Within r²SCAN+U, Cu2Ta3NbO11 (Cc) is found to have a unit cell volume (Z = 4) of 839.1 Å³.

Within r²SCAN+rVV10, IrSiS (Pc) is found to have a unit cell volume of 188.0 Å³, a number of atoms in the cell of 12 and a volume per atom of 15.67 Å³.